r2SCAN+rVV10 gives 66.7SiO₂–16.7B₂O₃–16.7K₂O glass (mol%) (remark: a learned potential made the glass) a harmonic heat capacity (500 K) of 0.973 J/(g K) and a harmonic heat capacity (600 K) of 1.03 J/(g K).
r2SCAN+rVV10 gives 51.5Ta₂O₅–48.5HfO₂ glass (mol%) (remark: a learned potential made the glass) a harmonic heat capacity (100 K) of 0.125 J/(g K), a harmonic heat capacity (150 K) of 0.181 J/(g K), a harmonic heat capacity (200 K) of 0.225 J/(g K), a harmonic heat capacity (250 K) of 0.259 J/(g K), a harmonic heat capacity (300 K) of 0.284 J/(g K) and a harmonic heat capacity (400 K) of 0.318 J/(g K).
r2SCAN+rVV10 predicts that 75GeO₂–25Ta₂O₅ glass (mol%) (remark: a learned potential made the glass) has a harmonic heat capacity (100 K) of 0.163 J/(g K), a harmonic heat capacity (150 K) of 0.238 J/(g K), a harmonic heat capacity (200 K) of 0.297 J/(g K), a harmonic heat capacity (250 K) of 0.342 J/(g K), a harmonic heat capacity (300 K) of 0.378 J/(g K) and a harmonic heat capacity (400 K) of 0.427 J/(g K).
r2SCAN+rVV10 gives Si₀.₉₂Ca₀.₀₈O₁.₂₁₃N₀.₄₇₂ glass (remark: a learned potential made the glass) a harmonic heat capacity (500 K) of 0.953 J/(g K) and a harmonic heat capacity (600 K) of 1.02 J/(g K).
r2SCAN+rVV10 gives Ge₂₇.₂₇Sb₁₈.₁₈Te₅₄.₅₅ glass (remark: a learned potential made the glass) a harmonic heat capacity (500 K) of 0.221 J/(g K) and a harmonic heat capacity (600 K) of 0.222 J/(g K).
r2SCAN+rVV10 gives Si₀.₇₄Al₀.₂₆O₀.₉₉₄N₀.₅₈₄ glass (remark: a learned potential made the glass) a harmonic heat capacity (100 K) of 0.209 J/(g K), a harmonic heat capacity (150 K) of 0.367 J/(g K), a harmonic heat capacity (200 K) of 0.507 J/(g K), a harmonic heat capacity (250 K) of 0.627 J/(g K), a harmonic heat capacity (300 K) of 0.727 J/(g K) and a harmonic heat capacity (400 K) of 0.876 J/(g K).
r2SCAN+rVV10 gives 58.8SiO₂–17.6K₂O–23.5ZnO glass (mol%) (remark: a learned potential made the glass; the cells have voids) a harmonic heat capacity (500 K) of 0.814 J/(g K) and a harmonic heat capacity (600 K) of 0.853 J/(g K).
r2SCAN+rVV10 predicts that Ge₃₁As₂₂S₂₆Se₂₁ glass (remark: a learned potential made the glass) has a harmonic heat capacity (500 K) of 0.379 J/(g K) and a harmonic heat capacity (600 K) of 0.382 J/(g K).
r2SCAN gives amorphous Fe68B16Si16 (remark: a learned potential made the glass) a harmonic heat capacity (500 K) of 0.531 J/(g K) and a harmonic heat capacity (600 K) of 0.540 J/(g K).
r2SCAN+rVV10 gives Al₀.₆₅Si₀.₃₅O₁.₂₆N₀.₂₇₇ glass (remark: a learned potential made the glass) a harmonic heat capacity (500 K) of 0.997 J/(g K) and a harmonic heat capacity (600 K) of 1.06 J/(g K).
r2SCAN+rVV10 gives 85Ta₂O₅–15La₂O₃ glass (mol%) (remark: a learned potential made the glass) a harmonic heat capacity (500 K) of 0.348 J/(g K) and a harmonic heat capacity (600 K) of 0.360 J/(g K).